Computed values

Crystal	Space group	Case	Functional	Remark	net magnetic moment μ [μ_B/atom]
AgZn2GaSe4	I-4	-	r²SCANh	-	0.00
alpha-FeMoO4	-	-	r²SCAN+U	-	0.00
LaZnAl3As4O	P3m1	-	DFT (PBEsol)	-	0.00
CaAgFeF6	P42nm	-	r²SCAN+U	-	0.00
tetragonal Li2CaSiO4	I-42m	-	r²SCAN+rVV10	-	0.00
monoclinic Cs8Ir3O8	C2/m	-	r²SCAN+rVV10	-	0.05
tetragonal Ni2CoSi	P4/mmm	-	DFT (r2SCAN)	-	0.00
hexagonal CaMnGe3	P63/mmc	-	DFT (r2SCAN)	-	0.51
tetragonal WMnPd14	P4/mmm	-	DFT (r2SCAN)	-	0.29
tetragonal V4Ga3	I4/mmm	-	DFT (r2SCAN)	-	0.00
hexagonal CrCo5	P-62m	at the lattice parameters of CrIr5	DFT (PBEsol)	doubtful	0.75
PtSbTe	P213	-	rev-vdW-DF2	-	0.00